Calculated properties

At the r²SCAN level, La3CuPbS7 [P63] shows a unit-cell volume (Z = 2) of 578.4 Å³. At the SevenNet-l3i5 (machine-learned potential) level, HfZr2NbO8 [Amm2] shows a unit-cell volume of 276.0 Å³ and a number of atoms in the cell of 24. According to SevenNet-0 (machine-learned potential), TiNb2C2 [Immm] has a unit-cell volume (Z = 2) of 128.8 Å³. At the r²SCAN level, EuIrGe2 [Cmcm] shows a unit-cell volume (16 atoms) of 328.2 Å³. According to MS-B86bl, NbGa [Cmmm] has a unit-cell volume of 65.68 Å³ and a number of formula units Z of 2. At the r²SCAN level, Ba3Er2P4S16 [Pbcn] shows a unit-cell volume of 2516 Å³, a number of formula units Z of 4 and a volume per atom of 25.16 Å³. According to HSE06, LuCu5S4 [P2/c] has a unit-cell volume of 339.8 Å³ and a number of atoms in the cell of 20. At the PBEsol level, GaSb shows a unit-cell volume (Z = 4) of 228.4 Å³. According to SevenNet-0 (machine-learned potential), ordered LiGa0.5Al0.5O2 [Pc] has a unit-cell volume (16 atoms) of 173.2 Å³. According to r²SCAN, alpha-Al2O3 has a unit-cell volume (hexagonal axes, Z = 6) of 255.0 Å³ and a volume per atom of 8.500 Å³. According to OFR2, Ag3BiSe4 [P-43m] has a unit-cell volume of 220.3 Å³, a number of atoms in the cell of 8 and a volume per atom of 27.54 Å³. At the r²SCAN level, D022 MoNi3 [I4/mmm] shows a unit-cell volume (Z = 2) of 92.45 Å³ and a volume per atom of 11.56 Å³. According to PBE, InSb7 [Im-3m] has a unit-cell volume (16 atoms) of 436.7 Å³. At the r²SCAN level, Fe5Si2S [P4/mmm] shows a unit-cell volume (8 atoms) of 93.84 Å³. At the r²SCAN level, Ba4Sr5Mn8TiO27 [R3m] shows a unit-cell volume (hexagonal axes, 135 atoms) of 1744 Å³. According to rSCAN, orthorhombic CdP2 has a unit-cell volume of 279.8 Å³ and a number of formula units Z of 4. According to r²SCAN, ScAl2Si2 [P-3m1] has a unit-cell volume of 92.25 Å³ and a number of formula units Z of 1. According to r²SCAN, Sc3AlN4 [P3m1] has a unit-cell volume (80 atoms) of 893.6 Å³. At the PBEsol level, LiS [Fm-3m] shows a unit-cell volume of 121.4 Å³ and a number of atoms in the cell of 8. At the HSE06 level, Sc10SbAs7Se2 [Pm] shows a unit-cell volume of 417.0 Å³ and a number of atoms in the cell of 20. At the r²SCAN level, Ti2SiGe [C2/m] shows a unit-cell volume of 121.4 Å³ and a number of formula units Z of 2. At the r²SCAN level, Mg2CuIn8 [P4/mmm] shows a unit-cell volume of 257.3 Å³ and a number of atoms in the cell of 11. According to PBE, GaAl4Sb5 [R3m] has a unit-cell volume (hexagonal axes) of 912.2 Å³ and a number of atoms in the cell of 30. At the HSE06 level, Th2S3-type Ti2O3 [Pnma] shows a unit-cell volume (Z = 4) of 177.8 Å³.